Calculated properties

Ag1 Cu1 Se4 Si1 Zn1 (I-4); GGA-PBEsol; lowest zone-centre optic mode frequency (negative when imaginary): 44.42 cm^-1
Ag1 Bi1 Cr2 O8 (I-4), point defect O_i, chemical potentials set by the host's decomposition products; r2SCAN with HSE06 band edges (remark: By its imaginary polar vibration the perfect crystal would distort at 0 K, and these numbers are for the undistorted form); E_form at the VBM (q = +1): 1.20 eV; E_form at the VBM (q = 0): 2.33 eV; E_form at the VBM (q = -1): 4.52 eV; E_form at the VBM (q = -2): 5.66 eV